Simulation summary

Crystal	Space group	System	Theory	Harmonic heat capacity at 298 K by a learned potential [J/(mol K)]	experiment
silver platinum selenide Ag4PtSe3	No. 147	-	PET-MAD, harmonic, at constant volume, on a structure that the potential relaxed and DFT didn't	192.8	-
BaTiP2	Pnma	-	PET-MAD, harmonic, at constant volume, on a structure that the potential relaxed and DFT didn't	91.2	-
Be3Sb2P4	C2/m	-	PET-MAD, harmonic, at constant volume, on a structure that the potential relaxed and DFT didn't	180.0	-
magnesium titanium oxide MgTi2O5	No. 9	-	a learned potential, harmonic, at constant volume, without any electrons' part, on a structure that the potential relaxed and DFT didn't	144.0	MgTi2O5 (Cmcm): heat capacity = 146.86 J/(mol K) (298 K, low-temperature calorimetry)
sodium magnesium manganese fluoride Na2MgMnF6	No. 11	-	a learned potential, harmonic, at constant volume, on a structure that the potential relaxed and DFT didn't	216	-
Y5C3P	Pbam	-	PET-MAD, harmonic, at constant volume, on a structure that the potential relaxed and DFT didn't	198.0	-
copper zinc oxide Cu3ZnO4	No. 115	-	PET-OMat, harmonic, at constant volume, on a structure that the potential relaxed and DFT didn't	164.8	-
Bi3GaSe6	P21/m	-	PET-MAD, harmonic, at constant volume, on a structure that the potential relaxed and DFT didn't	242	-
barium nickel telluride BaNiTe3	No. 11	-	PET-MAD, harmonic, at constant volume, on a structure that the potential relaxed and DFT didn't	121.0	-
BaSr3Pt5 intermetallic	No. 63	-	PET-MAD, harmonic, at constant volume, on a structure that the potential relaxed and DFT didn't	219.6	-
nickel titanium vanadium nitride NiTi2V2N3	No. 63	-	PET-OMat, harmonic, at constant volume, on a structure that the potential relaxed and DFT didn't	154.4	-
potassium manganese fluoride K2MnF6	No. 225	-	a learned potential, harmonic, at constant volume, without any electrons' part, on a structure that the potential relaxed and DFT didn't	187.2	-
Fe3Ru3Ag intermetallic	No. 25	-	PET-OMat, harmonic, at constant volume, on a structure that the potential relaxed and DFT didn't	162.4	-
strontium nickel antimonide SrNi3Sb3	No. 167	element: Sr	a learned potential, harmonic, at constant volume, without any electrons' part, on a structure that the potential relaxed and DFT didn't	167.3	-
strontium scandium indium antimonide Sr3ScInSb4	No. 58	-	PET-MAD, harmonic, at constant volume, on a structure that the potential relaxed and DFT didn't	218.7	-
Ag2IrWO6	P-1	-	PET-MAD, harmonic, at constant volume, on a structure that the potential relaxed and DFT didn't	196	-
chromium titanium sulfide CrTi7S24	No. 8	-	a learned potential, harmonic, at constant volume, without any electrons' part, on a structure that the potential relaxed and DFT didn't	688	-
TiNbSn2 intermetallic	No. 6	-	PET-MAD, harmonic, at constant volume, on a structure that the potential relaxed and DFT didn't	94.8	-
copper tin oxide Cu3SnO5	No. 4	-	PET-OMat, harmonic, at constant volume, on a structure that the potential relaxed and DFT didn't	181.8	-
Ga16CdSr7Te16Se16	No. 3	element: Cd	a learned potential, harmonic, at constant volume, without any electrons' part, on a structure that the potential relaxed and DFT didn't	1338	-
Cr2InBS6	No. 62	-	PET-OMat, harmonic, at constant volume, on a structure that the potential relaxed and DFT didn't	213	-
Cu3VO3	P-3	-	PET-MAD, harmonic, at constant volume, on a structure that the potential relaxed and DFT didn't	144.2	-
tantalum nitride Ta4N	No. 12	-	PET-MAD, harmonic, at constant volume, on a structure that the potential relaxed and DFT didn't	110.5	-
(CH7N4)2(C3H2N8)	No. 4	-	a learned potential, harmonic, at constant volume, without any electrons' part, on a structure that the potential relaxed and DFT didn't	348	-